Computed values

formula & space group & method & result \\
\hline
orthorhombic Ag₅Si & Amm2, No. 38 & SCC-DFTB (tight binding) & cell volume V (Z = 2) 227.0 Å³ \\
rhombohedral LuRhF₆ & R-3, No. 148 & HSE & cell volume V (hexagonal axes, 24 atoms) 384.0 Å³ \\
LaHgBiO & P4/nmm & HSE & cell volume V 192.6 Å³; number of atoms in the cell 8; volume per atom 24.08 Å³ \\
tetragonal Sr₃Sn₂O₇ & I4/mmm, No. 139 & MACE-MPA-0+D3(BJ) (machine-learned potential) & cell volume V (Z = 2) 345.8 Å³ \\
cubic Hg₃SnF₆ & Pa-3, No. 205 & r²SCAN & cell volume V 793.6 Å³; number of formula units Z 4 \\
Li₃OBr antiperovskite & - & LDA & cell volume V 59.30 Å³; number of formula units Z 1 \\
tetragonal BaPb₃S₄ & P4/mmm, No. 123 & SevenNet-0 (machine-learned potential) & cell volume V (Z = 1) 230.9 Å³ \\
monoclinic Ti₄Co₂Al₅ & P2/m, No. 10 & HSEsol & cell volume V 162.6 Å³; number of formula units Z 1; volume per atom 14.78 Å³ \\
hexagonal TiCoGe & P-62m, No. 189 & r²SCAN & cell volume V (9 atoms) 122.9 Å³ \\
cubic MgZrCu₄ & F-43m, No. 216 & revTPSS & cell volume V (24 atoms) 340.0 Å³ \\
Cu7Se4 & Cmm2 & r²SCAN & cell volume V 359.5 Å³; number of atoms in the cell 22 \\
tetragonal AgCuTl₂Se₄ & I-42m, No. 121 & r²SCAN & cell volume V (16 atoms) 438.6 Å³ \\
NaMgPt6Ag2B2 & P6/mmm & r²SCAN & cell volume V (12 atoms) 195.5 Å³ \\
tetragonal Ga₂SbBi & I-42d, No. 122 & HSE & cell volume V 486.9 Å³; number of formula units Z 4; volume per atom 30.43 Å³ \\
trigonal KAgReBr₆ & P312, No. 149 & HSE & cell volume V 313.3 Å³; number of formula units Z 1 \\
AgIn & P6/mmm & PET-OMat-S (machine-learned potential) & cell volume V (Z = 3) 141.5 Å³; volume per atom 23.59 Å³ \\